DFT (PBEsol) gives rhombohedral F2KLi [R-3m] a mean electronic dielectric constant ε∞ of 1.726, a directionally averaged long-wavelength refractive index of 1.314 and a refractive index difference ne − no of -0.017.
DFT (PBEsol) predicts that triclinic B2Ba2S5 [P1] has a mean electronic dielectric constant ε∞ of 4.211 and a directionally averaged long-wavelength refractive index of 2.052.
In the lab, MgO (Fm-3m) shows an electronic permittivity of 2.95 (table mostly at 300 K) and a refractive index of 1.71 (at about 1-5 um). DFT (PBEsol) predicts that periclase (magnesium oxide) has a mean electronic dielectric constant ε∞ of 3.246, a directionally averaged long-wavelength refractive index of 1.802 and a refractive index difference ne − no of 0.000.
r2SCAN meta-GGA predicts that monoclinic AuBr2ClNa4 [P2/m] has a mean electronic dielectric constant ε∞ of 3.284 and a directionally averaged long-wavelength refractive index of 1.812.